Simulation summary

Task: estimate the r2SCAN result for CeFe4Al8 [I4/mmm, no. 139].
Answer: highest magnetic moment on any atom 2.13 Bohr magnetons, magnetization 0.02 T and absolute spin polarisation at the Fermi level 1 %

Q: What does r2SCAN give for La2GdNi6 [P-3m1, no. 164]?
A: The calculated band-gap energy is 0.0 eV.

Q: What does DD-RSH-CAM give for zinc-blende BP [F-43m]?
A: The calculated band-gap energy is 1.9 eV.
Measurements on BP (F-43m) find a band gap of 2.0 eV (adamantine, 300 K).

Task: estimate the HSE06 result for cubic perovskite CsCaF3 [Pm-3m, no. 221].
Answer: calculated band-gap energy 9.3 eV